| Formula | Symmetry | System | Functional | Total spin moment ms of the cell [Bohr magnetons] | Largest on-site spin moment [Bohr magnetons] |
|---|---|---|---|---|---|
| Cs2NaUCl6 | Fm-3m | Br substituting for Cl, 1 in 18 | MGGAC | 9 | 2.904 |